Simulation summary

compound  space group  method  total spin moment [μB per formula unit]
MnAl2Te4  No. 121  r2SCAN+rVV10  0.00